Calculated properties

cubic Sc₆Al₂CO (Fm-3m, No. 225), Si_{Al} center, 1 out of 8 by SG4 -> electronic DOS in a window of about ±0.4 eV centered on the Fermi energy 0.477 states/eV per atom
CsLi2TaSe4 (Ama2) by r2SCAN+rVV10 -> size of the Ta NMR quadrupolar coupling C_Q 565 MHz, highest-frequency Ta NQR line 116 MHz
amorphous ZrO2, Yb on Zr's site by HSE06 (remark: this method missed its lab check; a learned potential made the glass; often inside a band) -> standard deviation over sites of the vertical charge transition level above the VBM, charge -1 to -2 0.22 eV
Na3V5O12 (P-1) by r2SCAN+U -> calculated band gap E_g 1.01 eV
a-Hf₀.₆Mg₀.₂₃Ti₀.₁₂Si₀.₀₅O₁.₇₇ by r2SCAN+rVV10 (remark: a learned potential made the glass) -> ρ 7.441 g/cm³, Young's modulus of elasticity 138.743 GPa, average cation coordination number 5.879, mean bond distance 2.055 Å, per-atom formation energy -3.508 eV atom⁻¹
monoclinic C₁₀H₈Cl₂I₂N₂Pt (C2/c, No. 15) by r2SCAN+rVV10 -> size of the I NMR quadrupolar coupling C_Q 1923 MHz, highest-frequency I NQR line 576 MHz, EFG tensor eigenvalue V_zz for Cl 20.5 ×10²¹ V/m², η_Q(Cl) 0.08, size of the Cl NMR quadrupolar coupling C_Q 40.5 MHz, highest-frequency Cl NQR line 20.3 MHz
La4Ni3Ru (Pmm2) by r2SCAN -> formation energy from the elements -0.25 eV atom⁻¹
KLi2As (Pmmn), at 300 K by r2SCAN -> median mean free path of heat carriers 14 nm, thermal-conductivity-weighted median phonon group velocity 2.3 km s⁻¹, median relaxation time τ of the heat carriers 5.8 ps
hexagonal Ca₄Mg₃H₁₄ (P-62m, No. 189) by r2SCAN -> formation energy from the elements -0.50 eV atom⁻¹
monoclinic Rb₂KPaSe₄ (P2/m, No. 10) by r2SCAN+rVV10 -> average net Bader charge per Rb atom 0.80 e, average net Bader charge per K atom 0.79 e, average net Bader charge per Pa atom 2.18 e, average net Bader charge per Se atom -1.14 e
rhombohedral Na₃Cr₃GeSe₈ (R-3m, No. 166) by r2SCAN -> Θ_CW 39 K
chalcopyrite ZnSiP2 (I-42d), Si on Zn's site by HSE06 -> (2+/+) double donor level above the valence band 1.36 eV, (2+/+) double donor level below the conduction band 0.63 eV, (+/0) donor level above the valence band 1.86 eV, (+/0) donor level below the conduction band 0.13 eV